Computed values

crystal	symmetry	system	functional	remark	result
4H-SiC	No. 186	K incorporated on the Si sublattice (K_Si), site 2a: 0 0 0	r2SCAN with HSE06 band edges	-	transition level ε(+/0) measured from the VBM 1.27 eV; transition level ε(+/0) measured down from the CBM 1.87 eV; transition level ε(0/-) measured from the VBM 1.88 eV; transition level ε(0/-) measured down from the CBM 1.26 eV; transition level ε(-/2-) measured from the VBM 2.23 eV; transition level ε(-/2-) measured down from the CBM 0.91 eV
2H-AlN	-	complex of an Al monovacancy and Ge incorporated on the Al sublattice (V_Al–Ge_Al)	DFT-HSE06	-	transition level ε(2+/+) measured from the VBM 0.25 eV; transition level ε(2+/+) measured down from the CBM 5.35 eV; transition level ε(+/0) measured from the VBM 1.39 eV; transition level ε(+/0) measured down from the CBM 4.20 eV; transition level ε(0/-) measured from the VBM 2.00 eV; transition level ε(0/-) measured down from the CBM 3.59 eV
monoclinic C16H6O8Pb2	No. 12	Cl incorporated on the O sublattice (Cl_O), Wyckoff position 8j (0.2, 0.19, 0.79)	DD-RSH-CAM	-	transition level ε(+/0) measured from the VBM 2.72 eV; transition level ε(+/0) measured down from the CBM 1.44 eV
orthorhombic CsTmZnTe3	No. 63	F incorporated on the Te sublattice (F_Te), Wyckoff position 8f (0, 0.38, 0.55)	DFT-HSE06	4f levels left out	transition level ε(+/-) measured from the VBM 1.50 eV; transition level ε(+/-) measured down from the CBM 0.59 eV
cubic Mg6GeO8	No. 225	Li incorporated on the Mg sublattice (Li_Mg)	DD-RSH-CAM	further charges may be stable	transition level ε(0/-) measured from the VBM 2.38 eV; transition level ε(0/-) measured down from the CBM 5.89 eV
monoclinic KLiYF5	No. 14	Zr incorporated on the Y sublattice (Zr_Y)	r2SCAN with HSE06 band edges	-	transition level ε(+/0) measured from the VBM 7.25 eV; transition level ε(+/0) measured down from the CBM 2.32 eV; transition level ε(0/-) measured from the VBM 9.37 eV; transition level ε(0/-) measured down from the CBM 0.20 eV
tetragonal BaZnAsF	No. 129	As monovacancy (V_As)	DD-RSH-CAM	-	transition level ε(3+/2+) measured from the VBM 0.19 eV; transition level ε(3+/2+) measured down from the CBM 1.26 eV; transition level ε(2+/+) measured from the VBM 0.26 eV; transition level ε(2+/+) measured down from the CBM 1.19 eV; transition level ε(+/0) measured from the VBM 1.41 eV; transition level ε(+/0) measured down from the CBM 0.04 eV
BaAl4S7	Pmn21	K on Ba's site	DD-RSH-CAM	further charges may be stable	transition level ε(3+/-) measured from the VBM 0.94 eV; transition level ε(3+/-) measured down from the CBM 3.98 eV
tetragonal NaLi2CuBr4	No. 121	Li monovacancy (V_Li)	r2SCAN+rVV10 with HSE06 band edges	further charges may be stable	transition level ε(0/-) measured from the VBM 1.30 eV; transition level ε(0/-) measured down from the CBM 2.73 eV
alpha-quartz SiO2	No. 154	complex of F incorporated on the O sublattice and C incorporated on the O sublattice (F_O–C_O)	PBE0	C_O–F_O(0) has rearranged away from the named sites; C_O–F_O(-1) has rearranged away from the named sites	transition level ε(0/-) measured from the VBM 4.84 eV
wurtzite GaN	-	complex of O incorporated on the N sublattice and Li incorporated on the Ga sublattice (O_N–Li_Ga)	DFT-r2SCAN	-	transition level ε(+/0) measured from the VBM -0.10 eV; transition level ε(0/-) measured from the VBM 0.30 eV
orthorhombic BaSi6ON8	No. 44	H in an interstitial position (H_i)	r2SCAN with HSE06 band edges	-	transition level ε(+/-) measured from the VBM 3.10 eV; transition level ε(+/-) measured down from the CBM 2.52 eV
BaAl(BO3)F2	P-62c	O vacancy	DFT-HSE06	further charges may be stable	transition level ε(2+/0) measured from the VBM 3.95 eV; transition level ε(2+/0) measured down from the CBM 4.35 eV; transition level ε(0/-) measured from the VBM 7.57 eV; transition level ε(0/-) measured down from the CBM 0.73 eV; transition level ε(-/2-) measured from the VBM 7.71 eV; transition level ε(-/2-) measured down from the CBM 0.59 eV
monoclinic HfO2	No. 14	complex of an O monovacancy and Ba incorporated on the Hf sublattice (V_O–Ba_Hf)	PBE0	-	transition level ε(0/-) measured from the VBM 5.06 eV; transition level ε(-/2-) measured from the VBM 5.54 eV; transition level ε(2-/3-) measured from the VBM 5.99 eV
orthorhombic Y2WO6	No. 19	Mg incorporated on the Y sublattice (Mg_Y), site 4a: 0.02 0.1 0.47	DFT-HSE06	-	transition level ε(+/-) measured from the VBM 1.22 eV; transition level ε(+/-) measured down from the CBM 3.77 eV
non-crystalline InGaZnO (atomic ratio In:Ga:Zn:O = 14.3:14.3:14.3:57.1)	-	Au incorporated on the In site (Au_In), site-to-site average	DFT-HSE06	this method failed its lab check; a learned potential made the glass	transition level ε(0/2-) measured from the VBM 2.27 eV; transition level ε(0/2-) measured down from the CBM 0.42 eV
hexagonal La2O3	-	O interstitial (O_i)	DFT-r2SCAN	-	transition level ε(0/2-) measured from the VBM 1.43 eV
ordered Hf0.5Zr0.5O2	No. 7	complex of Y incorporated on the Hf sublattice and Sc incorporated on the Hf sublattice (Y_Hf–Sc_Hf), long-range-ordered alloy	DFT-r2SCAN	the host may rearrange around Sc_Hf–Y_Hf(+2); the host may rearrange around Sc_Hf–Y_Hf(+1)	transition level ε(2+/+) measured from the VBM -0.15 eV
Hf2ON2	P1	Nb on Hf's site, site 1a at 0.51 0.0 0.49	r2SCAN with HSE06 band edges	-	transition level ε(+/0) measured from the VBM 2.50 eV
AgGa3As2Se2	P-4m2	Nd on Ag's site	DFT-HSE06	further charges may be stable; 4f levels left out	transition level ε(2+/+) measured from the VBM 0.91 eV; transition level ε(2+/+) measured down from the CBM 0.04 eV; transition level ε(+/0) measured from the VBM 0.94 eV; transition level ε(+/0) measured down from the CBM 0.00 eV
rhombohedral AuOF	No. 148	F on the O site (F_O)	DD-RSH-CAM	-	transition level ε(+/0) measured from the VBM 3.34 eV; transition level ε(+/0) measured down from the CBM 1.87 eV; transition level ε(0/-) measured from the VBM 4.94 eV; transition level ε(0/-) measured down from the CBM 0.26 eV
α-GeTe	-	B incorporated on the Te sublattice (B_Te)	DD-RSH-CAM	-	transition level ε(0/-) measured from the VBM 0.00 eV; transition level ε(0/-) measured down from the CBM 0.56 eV; transition level ε(-/2-) measured from the VBM 0.00 eV; transition level ε(-/2-) measured down from the CBM 0.56 eV; transition level ε(2-/3-) measured from the VBM 0.00 eV; transition level ε(2-/3-) measured down from the CBM 0.56 eV
SrHfO3	Pnma	Hf vacancy	r2SCAN with HSE06 band edges	further charges may be stable	transition level ε(0/3-) measured from the VBM 1.66 eV; transition level ε(0/3-) measured down from the CBM 4.20 eV
hexagonal Sr3(BO3)P	No. 194	P on the B site (P_B)	r2SCAN with HSE06 band edges	further charges may be stable	transition level ε(+/0) measured from the VBM 0.26 eV; transition level ε(+/0) measured down from the CBM 2.65 eV